DFT results

At the r²SCAN level, Hf2CSb [R-3m] shows a conventional cell volume (hexagonal axes) of 211.2 Å³ and a number of formula units Z of 3.

According to rev-vdW-DF2, ZnSiO₃ [#51] has a unit cell volume (Z = 2) of 115.3 Å³.